[r2SCAN+rVV10 with HSE06 band edges] Pbam Ru5Si3(010) on R-3 MgTiO3(01-12) (remark: this method failed a lab check: a barrier's change between two metals on one substrate): Schottky barrier height for electrons = 1.87 eV, Schottky barrier height for holes = 3.40 eV
[r2SCAN with hybrid band edges] Si₃Ge/a-Ga₀.₆Zr₀.₄O₁.₇ interface (remark: a learned potential made the glass; this method failed its lab check): electron tunneling barrier = 0.639 eV, hole tunneling barrier = 3.735 eV
[r2SCAN+rVV10 with HSE06 band edges] P6₃/mmc Ti₂AlN(0001)/F-43m AlAs(111)A contact (remark: this method failed a lab check: a barrier's change between two metals on one substrate): Schottky barrier height for electrons = 0.767 eV, Schottky barrier height for holes = 1.21 eV
[r2SCAN with HSE06 band edges] Fe₃Si/ZnO(10-10) Schottky junction (remark: this method failed its lab check): Schottky barrier height for electrons = -0.12 eV, Schottky barrier height for holes = 2.62 eV
[r2SCAN with HSE06 band edges] Sn on N-terminated diamond(111) (remark: this method failed its lab check): Schottky barrier height for electrons = 1.03 eV, Schottky barrier height for holes = 4.26 eV
[r2SCAN with HSE06 band edges] Mo₃Ge/GaP(110) Schottky junction (remark: this method failed its lab check): Schottky barrier height for electrons = 1.15 eV, Schottky barrier height for holes = 1.08 eV
[r2SCAN with HSE06 band edges] TaNi₂Ga/GaN(000-1) Schottky junction (remark: this method failed its lab check): Schottky barrier height for electrons = 0.77 eV, Schottky barrier height for holes = 2.38 eV
[r2SCAN+rVV10 with HSE06 band edges] Mo(110)/1L HfSe₂ (remark: this method failed a lab check: a barrier's change between two contacts, against spectra): Schottky barrier height for electrons = 0.224 eV, Schottky barrier height for holes = 0.912 eV
[r2SCAN with HSE06 band edges] Tm on CdS(000-1) (remark: this method failed a lab check: a barrier's change between two contacts on one III–V crystal; this method failed a lab check: a barrier's change between two nitrides or other such compounds on Si or Ge; 4f levels left out): Schottky barrier height for electrons = 0.21 eV, Schottky barrier height for holes = 1.96 eV
[r2SCAN with HSE06 band edges] PdTe/4H-SiC(000-1) Schottky junction (remark: this method failed its lab check): Schottky barrier height for electrons = 1.86 eV, Schottky barrier height for holes = 1.28 eV
[r2SCAN+rVV10 with HSE06 band edges] ZnO(10−10) (wurtzite type) with a Rh(001) overlayer: Schottky barrier height for electrons = 0.482 eV
[r2SCAN with HSE06 band edges] YPd3 on InP(001) (remark: this method failed its lab check): Schottky barrier height for electrons = 0.41 eV, Schottky barrier height for holes = 0.93 eV
[r2SCAN with HSE06 band edges] BaSi/Si(111) Schottky junction: Schottky barrier height for electrons = 0.545 eV, Schottky barrier height for holes = 0.574 eV
[r2SCAN with HSE06 band edges] Nb₃Pb/diamond(111) Schottky junction (remark: this method failed its lab check): Schottky barrier height for electrons = 3.96 eV, Schottky barrier height for holes = 1.34 eV
[r2SCAN+rVV10 with HSE06 band edges] P6/mmm TaB₂(0001)/Fdd2 PdF₄(100) contact (remark: this method failed a lab check: a barrier's change between two metals on one substrate): Schottky barrier height for electrons = 1.51 eV, Schottky barrier height for holes = 1.45 eV
[r2SCAN+rVV10 with HSE06 band edges] P6₃/mmc Cr₂AlC(0001)/I4/mmm Ca₄Bi₂O(001) contact (remark: this method failed a lab check: a barrier's change between two metals on one substrate): Schottky barrier height for electrons = -0.06 eV, Schottky barrier height for holes = 0.98 eV